Computed values

| crystal | space group | method | result |
|---|---|---|---|
| AlLuIn2Se5S | P1, #1 | MACE-MPA-0+D3(BJ) (machine-learned potential) | unit-cell volume (Z = 1) 235.4 Å³ |
| LaCaNaBr6 | P3, #143 | WC | unit-cell volume (9 atoms) 245.2 Å³ |
| ErCsS2 | R-3m, #166 | mBEEF | unit-cell volume (hexagonal axes, 12 atoms) 352.3 Å³; volume per atom 29.36 Å³ |
| ZrAl2PbO6 | P4/mmm, #123 | r2SCAN | unit-cell volume (10 atoms) 101.8 Å³; volume per atom 10.18 Å³ |
| AlGaYN3 | P2_1, #4 | PBE | unit-cell volume (12 atoms) 157.2 Å³ |
| Zr5Hf3O15 | P1, #1 | r2SCAN | unit-cell volume (Z = 2) 558.0 Å³; volume per atom 12.13 Å³ |
| RuNa2SbO6 | R-3, #148 | r2SCAN | unit-cell volume (hexagonal axes) 756.6 Å³; number of formula units Z 6 |
| AlCu2Ca | P6_3/mmc, #194 | WC | unit-cell volume (Z = 2) 149.6 Å³ |